Computed values

Calculations on orthorhombic MnP (Pnma) with DFT (r2SCAN) yield a net magnetic moment of 0.00 μB/formula unit. With DFT (PBE), we obtain for Al$_3$Pt$_2$CoTa$_3$ (P-62c) a total spin moment of 0.00 μB/formula unit. With DFT (PBEsol), we obtain for Fe2Ni2Ga (R-3m) a magnetic moment of 5.67 μB/formula unit. With r2SCAN+rVV10, we obtain for IrGa$_{15}$Se$_{40}$ (P1) a magnetic moment per formula unit of 0.00 μB. With r2SCAN+rVV10, we obtain for Nb$_8$KP$_4$Se$_8$ (P-6m2) a magnetic moment per formula unit of 0.00 μB. Calculations on NpFe2Ge2 (I4/mmm) with r2SCAN+SOC (remark: another spin order may be lower) yield a total magnetic moment of 7.92 μB per formula unit. Calculations on rock-salt cesium bromide (Fm-3m) with r2SCAN+rVV10 yield a total spin moment per formula unit of 0.00 μB. Calculations on Rh$_2$ErSi$_3$ (P6/mmm) with DFT (PBEsol) (remark: 4f moments left out) yield a total magnetic moment of 0.00 μB/formula unit.